Simulation summary

Formula	Space group	Functional	Result
Ge₃Mo₅	P6₃/mcm	DFT-PBE	unit cell volume (16 atoms) 247.4 Å³
C₄MgTa₃	Pm3̄m	DFT-r2SCAN	unit cell volume (8 atoms) 88.32 Å³